Cu3SbSe3 [Pnma], Sb on Cu's site, site 4c at 0.21 0.25 0.05, in the growth that favours it most by r2SCAN with HSE06 band edges (remark: further charges may be stable) → E_f(q = -4, EF = E_VBM) 6.89 eV
Cd4BeSe5 [I-4], Se_Cd, growth conditions giving the lowest defect formation energy by r2SCAN+rVV10 with HSE06 band edges (remark: further charges may be stable) → E_f(q = +2, EF = E_VBM) 0.77 eV, E_f(q = +1, EF = E_VBM) 0.93 eV, E_f(q = 0, EF = E_VBM) 1.39 eV, E_f(q = -1, EF = E_VBM) 3.08 eV, E_f(q = -2, EF = E_VBM) 4.61 eV
Cu2SiTe3 [Cc], Mn_Cu, 4a (0.01, 0.25, 0.5), allowed μi giving the lowest defect ΔHf by r2SCAN+rVV10 with HSE06 band edges → E_f(q = 0, EF = E_VBM) 1.17 eV, E_f(q = -1, EF = E_VBM) 2.28 eV
WSb2O6 [P-1], Te on Sb's site, site 2i at 0.13 0.57 0.67, in the growth that favours it most by r2SCAN with HSE06 band edges → E_f(q = +1, EF = E_VBM) -1.48 eV, E_f(q = 0, EF = E_VBM) 0.95 eV, E_f(q = -1, EF = E_VBM) 4.08 eV
Al17O21N3 [P1], N_i, growth conditions giving the lowest defect formation energy by r2SCAN with HSE06 band edges (remark: further charges may be stable) → E_f(q = 0, EF = E_VBM) 5.82 eV, E_f(q = -1, EF = E_VBM) 9.20 eV
Bi3GaS6 [Cmc21], Mg_Ga, growth conditions giving the lowest defect formation energy by r2SCAN+rVV10 with HSE06 band edges → E_f(q = +1, EF = E_VBM) 0.16 eV, E_f(q = -1, EF = E_VBM) 1.90 eV
kesterite Ag2ZnSnS4, N_S, growth conditions giving the lowest defect formation energy by r2SCAN with HSE06 band edges → E_f(q = +1, EF = E_VBM) 4.37 eV, E_f(q = 0, EF = E_VBM) 3.50 eV, E_f(q = -1, EF = E_VBM) 4.21 eV
Li2HfF6 [P-31m], Eu_Li, growth conditions giving the lowest defect formation energy by r2SCAN with HSE06 band edges → E_f(q = +2, EF = E_VBM) -10.28 eV, E_f(q = +1, EF = E_VBM) -5.30 eV, E_f(q = 0, EF = E_VBM) 3.45 eV, E_f(q = -1, EF = E_VBM) 12.66 eV, E_f(q = -2, EF = E_VBM) 21.99 eV
Suzuki phase Na6CdCl8, In_Cd, growth conditions giving the lowest defect formation energy by r2SCAN with HSE06 band edges (remark: further charges may be stable) → E_f(q = +1, EF = E_VBM) -3.04 eV, E_f(q = 0, EF = E_VBM) 0.77 eV, E_f(q = -1, EF = E_VBM) 4.55 eV
Mg2Ti3O8 [P63mc], Li_Mg, 2b site at fractional coordinates 1/3, 2/3, 0, optimal growth conditions for forming this defect by r2SCAN with HSE06 band edges → E_f(q = -1, EF = E_VBM) 2.63 eV
Rb2Pt3S4 [Fmmm], Ba_Rb, growth conditions giving the lowest defect formation energy by r2SCAN+rVV10 with HSE06 band edges (remark: further charges may be stable) → E_f(q = +1, EF = E_VBM) 0.01 eV
BeZnGe2As4 [I-42m], Ge vacancy, in the growth that favours it most by r2SCAN with HSE06 band edges → E_f(q = +2, EF = E_VBM) 2.18 eV, E_f(q = +1, EF = E_VBM) 1.95 eV, E_f(q = 0, EF = E_VBM) 1.65 eV, E_f(q = -1, EF = E_VBM) 2.97 eV
Sr4O(SeO3)Se2 [Pm], F on O's site, site 1b at 0.67 0.5 0.33, in the growth that favours it most by r2SCAN with HSE06 band edges (remark: further charges may be stable) → E_f(q = +1, EF = E_VBM) -0.96 eV
B-Ta2O5 [C2/c], Ta_i, growth conditions giving the lowest defect formation energy by r2SCAN with HSE06 band edges (remark: further charges may be stable) → E_f(q = -1, EF = E_VBM) 6.38 eV
BiCuOSe [P4/nmm], V_O, growth conditions giving the lowest defect formation energy by r2SCAN with HSE06 band edges (remark: further charges may be stable) → E_f(q = 0, EF = E_VBM) 1.44 eV
Rb3Tl2I5 [C2/m], Rb_i, growth conditions giving the lowest defect formation energy by r2SCAN+rVV10 with HSE06 band edges (remark: further charges may be stable) → E_f(q = 0, EF = E_VBM) 1.60 eV
YAl3N4 [Cm], Al_Y, growth conditions giving the lowest defect formation energy by r2SCAN with HSE06 band edges (remark: Its formation energy is below zero at every Fermi level, so either the crystal takes up this defect in bulk, or a competing phase that would limit it isn't listed) → E_f(q = +2, EF = E_VBM) -2.62 eV, E_f(q = +1, EF = E_VBM) -2.63 eV, E_f(q = 0, EF = E_VBM) -2.12 eV
Li2PtH6 [Fm-3m], Pt_i, chemical potentials set by the host's decomposition products by r2SCAN with HSE06 band edges (remark: further charges may be stable) → E_f(q = +4, EF = E_VBM) -5.69 eV, E_f(q = +3, EF = E_VBM) -4.28 eV, E_f(q = +2, EF = E_VBM) -2.71 eV, E_f(q = +1, EF = E_VBM) -0.84 eV, E_f(q = 0, EF = E_VBM) 1.67 eV, E_f(q = -1, EF = E_VBM) 5.33 eV
3R-MoSe2, Ta_Mo, growth conditions giving the lowest defect formation energy by r2SCAN+rVV10 with HSE06 band edges → E_f(q = 0, EF = E_VBM) 0.20 eV, E_f(q = -1, EF = E_VBM) 0.28 eV
Cd4Te3S [Pmm2], F on Te's site, site 1c at 0.5 0 0.27, in the growth that favours it most by r2SCAN+rVV10 with HSE06 band edges → E_f(q = +1, EF = E_VBM) 0.47 eV, E_f(q = -1, EF = E_VBM) 2.68 eV
CaSi2O5 [P-1], interstitial Ca, in the growth that favours it most by r2SCAN with HSE06 band edges (remark: further charges may be stable) → E_f(q = +2, EF = E_VBM) -1.39 eV, E_f(q = +1, EF = E_VBM) 3.42 eV, E_f(q = 0, EF = E_VBM) 8.57 eV
Sn7GeO16 [Immm], Cl_O, Wyckoff position 8l (0, 0.19, 0.38), growth limit with the lowest defect formation energy by r2SCAN with HSE06 band edges (remark: further charges may be stable) → E_f(q = 0, EF = E_VBM) 2.57 eV
alpha-PbO2-type GeO2, Sb_Ge, growth conditions giving the lowest defect formation energy by r2SCAN with HSE06 band edges (remark: further charges may be stable) → E_f(q = +1, EF = E_VBM) -2.32 eV, E_f(q = 0, EF = E_VBM) 1.64 eV
GaAl2N3 [Cm], Al_Ga, 2a (0, 0, 0), allowed μi giving the lowest defect ΔHf by r2SCAN with HSE06 band edges (remark: Its formation energy is below zero at every Fermi level, so either the crystal takes up this defect in bulk, or a competing phase that would limit it isn't listed) → E_f(q = 0, EF = E_VBM) -0.11 eV